At the r2SCAN with spin–orbit coupling level, hexagonal In2N2Sr (space group #194) (remark: The undoped crystal's own electrons and holes change the coefficient by 10 μV/K or more up to 10¹⁹ per cm³ at 900 K, and the second set's often at heavier doping and lower temperature too. Those values hang on the gap, and on giving electrons and holes the same relaxation time. r2SCAN usually makes a gap too narrow. HSE06 gives these bands a gap of 1.12 eV) shows a Seebeck coefficient at zero doping and 600 K with 1/τ(E) ∝ DOS(E) of -512 μV K⁻¹ and a Seebeck coefficient at zero doping and 900 K with 1/τ(E) ∝ DOS(E) of -341 μV K⁻¹.